[DFT-r2SCAN] Ta₅Zn₁₈ in No. 107: conventional cell volume = 687.7 Å³, number of atoms in the cell = 46